triclinic K₂U₃O₈(IO₃)₄ [P1̄]
functional: r²SCAN shifted to the HSE06 gap + SOC
refractive index at 589 nm nearly normal to the ab plane: 1.85
principal refractive index at 589 nm (29° from b): 1.99
principal refractive index at 589 nm (30° from a): 2.01

rhombohedral RbK₂InCl₆ [R3]
functional: r²SCAN+rVV10 shifted to the HSE06 gap
ordinary refractive index at 589 nm: 1.63
c-axis refractive index at 589 nm: 1.62

monoclinic BaGa₂O₄ [C2]
functional: r²SCAN shifted to the HSE06 gap
principal refractive index at 589 nm (axis inclined 26° to c): 1.71
refractive index n_b at 589 nm: 1.71
principal refractive index at 589 nm (31° from a): 1.77

rhombohedral CaMgTe₂ [R3̄m]
functional: r²SCAN+rVV10 shifted to the HSE06 gap
ordinary refractive index at 589 nm: 2.83
c-axis refractive index at 589 nm: 2.85

WMo3Te4Se4 [P3m1]
functional: r²SCAN+rVV10 shifted to the HSE06 gap
ordinary refractive index at 589 nm: 4.94
c-axis refractive index at 589 nm: 3.80

rhombohedral PbBi₆S₁₀ [R3̄m]
functional: r²SCAN+rVV10 shifted to the HSE06 gap
ordinary refractive index at 589 nm: 4.59
c-axis refractive index at 589 nm: 4.47

orthorhombic AlCrSe₃ [Pnma]
functional: r²SCAN shifted to the HSE06 gap
a-axis refractive index at 589 nm: 3.17
refractive index n_b at 589 nm: 3.38
c-axis refractive index at 589 nm: 3.10

orthorhombic AgCrF₄ [Pmna]
functional: r²SCAN+U shifted to the HSE06 gap
a-axis refractive index at 589 nm: 1.63
refractive index n_b at 589 nm: 1.71
c-axis refractive index at 589 nm: 1.67

monoclinic NaPuO(PO₄) [C2/c]
functional: r²SCAN shifted to the HSE06 gap
n(589 nm) for E ⊥ bc: 1.69
refractive index n_b at 589 nm: 1.73
c-axis refractive index at 589 nm: 2.12

rhombohedral Sc₂S₃ [R3̄m]
functional: r²SCAN+rVV10 shifted to the HSE06 gap
ordinary refractive index at 589 nm: 2.79
c-axis refractive index at 589 nm: 2.52

triclinic NaLiCO₃ [P1]
functional: r²SCAN shifted to the HSE06 gap
refractive index at 589 nm nearly parallel to a*: 1.43
principal refractive index at 589 nm (axis inclined 24° to c): 1.58
principal refractive index at 589 nm (54° from b): 1.58

LiBi2IrO6 [P21/c]
functional: r²SCAN shifted to the HSE06 gap
principal refractive index at 589 nm (axis inclined 3° to c): 2.41
refractive index n_b at 589 nm: 1.89
refractive index at 589 nm nearly parallel to a*: 1.89

FrLi2H3 [Cmcm]
functional: r²SCAN shifted to the HSE06 gap
a-axis refractive index at 589 nm: 1.72
refractive index n_b at 589 nm: 1.71
c-axis refractive index at 589 nm: 1.71

monoclinic Na₂MnHfS₄ [P2/m]
functional: r²SCAN shifted to the HSE06 gap
refractive index at 589 nm nearly normal to the ab plane: 2.37
refractive index n_b at 589 nm: 2.68
principal refractive index at 589 nm (7° from a): 2.81

FrRuCl6 [R-3m]
functional: r²SCAN+rVV10 shifted to the HSE06 gap
ordinary refractive index at 589 nm: 3.44
c-axis refractive index at 589 nm: 2.93

rhombohedral TbH₂Br [R3̄m]
functional: r²SCAN+rVV10 shifted to the HSE06 gap
ordinary refractive index at 589 nm: 2.49
c-axis refractive index at 589 nm: 2.24